Calculated properties

| Compound | Space group | Method | HSE06 isobaric heat capacity at room temperature [J/(mol K)] | measured |
|---|---|---|---|---|
| beta-MnS | F-43m | hybrid HSE06, quasi-harmonic to first order, at constant pressure, with the electrons' part, if any | 45.6 | MnS (Fm-3m): heat capacity = 50 J/(mol K) (298 K) |
| FeAlN2 | P-4m2 | hybrid HSE06, quasi-harmonic to first order, at constant pressure, with the electrons' part, if any | 66.8 | - |